melilite-type Be2Y2GeO7, T = 300 K; r2SCAN meta-GGA; phonon thermal conductivity (κph): 5.3 W/(m K); isotopically pure lattice thermal conductivity: 5.3 W/(m K); phonon thermal conductivity κph in grains of size 100 nm: 3.4 W/(m K); lattice thermal diffusivity (D_lat): 2.0 mm²/s; volumetric heat capacity at constant volume: 2.59 MJ/(m³ K); heat-capacity-weighted mean anharmonic linewidth relative to frequency (%): 2.1
Zn2Ba2AsPO (Cm, #8), T = 300 K; r2SCAN meta-GGA; lattice thermal conductivity κL in the a direction: 2.5 W/(m K); lattice thermal conductivity along the b axis: 3.0 W/(m K); c-axis lattice thermal conductivity: 2.0 W/(m K)
LaSrAsTe (R3m, #160), T = 600 K; r2SCAN+rVV10; lattice thermal conductivity κL in the a direction: 3.1 W/(m K); lattice thermal conductivity along the b axis: 3.1 W/(m K); c-axis lattice thermal conductivity: 2.9 W/(m K)
angelellite (Fe4O3(AsO4)2) (P-1), at 600 K; r2SCAN+U; phonon thermal conductivity (κph): 3.4 W/(m K); isotopically pure lattice thermal conductivity: 3.4 W/(m K); phonon thermal conductivity κph in grains of size 100 nm: 2.8 W/(m K); lattice thermal diffusivity (D_lat): 1.0 mm²/s; volumetric heat capacity at constant volume: 3.36 MJ/(m³ K); heat-capacity-weighted mean anharmonic linewidth relative to frequency (%): 4.7